{"formula": "NaMo3Te3", "sg": "P63/m", "case": "(10-10) surface", "xc": "RPBE", "adsorption energy of H by RPBE [eV]": 0.77}
{"formula": "rhombohedral Sc2SiTe (10-14)", "sg": "R-3m, rhombohedral", "case": "slab: large", "xc": "RPBE", "adsorption energy of H by RPBE [eV]": -0.07, "adsorption energy of S by RPBE [eV]": -1.51, "adsorption energy of H less that of S by RPBE [eV]": 1.45}